Computed values

## trigonal LaCu2P2 (P-3m1, No. 164)
PET-OMAD-S (machine-learned potential) results
remark: without LO-TO splitting
top optical phonon: 344 cm-1

## La0.5Y0.5ScO3–AgNbO3 heterointerface on SrTiO3(001)
a dielectric-dependent hybrid + SOC results
hole barrier from the first layer into the second: -0.881 eV
calculated first layer's gap: 6.366 eV
calculated second layer's gap: 2.178 eV

## F-43m InAs(110) on P-4m2 InGaAs2(100) [zincblende (110)]
r²SCAN+rVV10 results
remark: not checked against measurements
valence offset (film less substrate): -0.07 eV
conduction offset (film less substrate): -0.28 eV

## rhombohedral CsClF6 (R-3m, No. 166)
r²SCAN shifted to the HSE06 gap results
refractive index at long wavelengths: 1.73
electronic permittivity: 2.99
refractive index at 589 nm: 1.79
birefringence at long wavelengths: 0.002
birefringence at 589 nm: 0.002
Abbe number: 17

## tetragonal La2CoRuSi2 (P-4m2, No. 115)
DFT (r2SCAN) results
permittivity at 633 nm (ε1): 7.0
permittivity at 633 nm (ε2): 16

## tetragonal BaInGa3 (I4mm, No. 107)
DFT (r2SCAN) results
resistivity times mean free path along worst axis: 31.4 ×10⁻¹⁶ Ω m²

## orthorhombic Mg2Ga2Al3 (Cmmm, No. 65)
DFT (r2SCAN) results
calculated band gap: 0.0 eV

## Mo0.75W0.25S2 on SnSe2
r²SCAN+rVV10 results
binding energy: 15.10 meV/Å²
spacing: 3.445 Å
interface dipole: 0.027 eV

## Ca3Ga2Sb4 (C2/c)
r²SCAN+rVV10 results
energy of formation: -0.8 eV/atom

## rhombohedral NaSr3BiO6 (R-3c, No. 167)
hybrid DFT (HSE06) results
calculated least direct gap: 3.71 eV
calculated band gap with spin-orbit coupling: 3.56 eV
calculated least direct gap with spin-orbit coupling: 3.73 eV

## orthorhombic ordered HgS0.6Te0.4 (Imm2, No. 44)
DFT (PBEsol) results
remark: without LO-TO splitting
top optical phonon: 265 cm-1

## trigonal YZrIrO6 (P-31c, No. 163)
DFT (r2SCAN) results
Neel temperature: 80 K
magnon bandwidth: 45 meV
fastest magnon speed: 11 km/s
slowest magnon speed: 4.0 km/s

## orthorhombic Zn2PdO4 (Imma, No. 74), n-type conduction
r²SCAN + SOC results
remark: The undoped crystal's own electrons and holes change the coefficient by 10 μV/K or more up to 10¹⁸ per cm³ at 300 K, up to 10¹⁹ at 600 K and up to 10²⁰ at 900 K, and the second set's often at heavier doping and lower temperature too. Those values hang on the gap, and on giving electrons and holes the same relaxation time. r2SCAN usually makes a gap too narrow. HSE06 gives these bands a gap of 1.53 eV
Seebeck coefficient at 600 K (doping 1e+18 per cm³): -186 μV/K
Seebeck coefficient at 600 K (doping 1e+19 per cm³): -280 μV/K
Seebeck coefficient at 600 K (doping 1e+20 per cm³): -255 μV/K
Seebeck coefficient at 600 K (doping 1e+21 per cm³): -123 μV/K

## hexagonal Lu5Ge3O (P6_3/mcm, No. 193)
DFT (r2SCAN) results
mean interband ε2 from 800 to 2500 nm: 21

## monoclinic BaLaGaO4 (P2_1/m, No. 11)
DFT (r2SCAN) results
electron mass (along b): 0.53 m_e
electron mass (at 5° from c): 0.74 m_e
electron mass (at 5° from the normal to the bc plane): 1.7 m_e

## spinel magnesium cobaltite, (100) facet, spin-restricted
DFT (r2SCAN) results
surface ionization energy: 4.9 eV

## MgO2H2(0001) grown on Cu2O(111)
r²SCAN+rVV10 results
work of separation: 0.70 J/m²
shortest distance across: 1.80 Å
interface dipole: -3.29 eV

## tetragonal Cs2CuBrCl6 (I4/mmm, No. 139)
PET-OMAD-S (machine-learned potential) results
elastic constant C44: 3.60 GPa
Poisson's ratio (Hill average): 0.306
longitudinal speed of sound in a polycrystal: 2.583 km/s
transverse speed of sound in a polycrystal: 1.366 km/s
elastic Debye temperature: 147.3 K

## trigonal NaCaAcCl6 (P-31c, No. 163)
r²SCAN+rVV10 results
electrons per atom (filled shells, Ac 6d): 1.5
electrons per atom (filled shells, Ac 5f): 0.4
band centre from the valence band top (filled shells, Ac 5f): -1.04 eV
electrons per atom (filled shells, Cl 3p): 5.6
band centre from the valence band top (filled shells, Cl 3p): -1.12 eV

## hexagonal GdAgGe (P-62m, No. 189)
BEEF-vdW results
spin moment of Gd: 6.95 μB

## tetragonal CuCdCr4O8 (I-4m2, No. 119)
r²SCAN+U results
field gradient Vzz (Cr): -1.77 ×10²¹ V/m²
field gradient's asymmetry (Cr): 0.30
quadrupole coupling size (Cr): 6.40 MHz
highest NQR line (Cr): 3.25 MHz

## monoclinic CuNi2(PO4)2 (P2_1/c, No. 14)
r²SCAN+U results
electron density of states mass: 6.4 m_e
effective density of conduction states at 300 K: 4e+20 per cm³
distance to the next conduction band of its spin: 0.00 eV
distance to the conduction bottom of the other spin: 1.60 eV
hole mass: 5.1 m_e
hole density of states mass: 3.9 m_e

## tetragonal Ti5PdPt2 (P-4m2, No. 115)
DFT (r2SCAN) results
volume: 16 Å³/atom

## Ba2FePbO6 (Fm-3m)
LDA+U+SOC results
remark: not the ground state
density of states within about 0.2 eV of the Fermi level: 0.143 states/eV per atom
largest spin moment on one atom: 3.617 μB
largest orbital moment on one atom, in size: 0.017 μB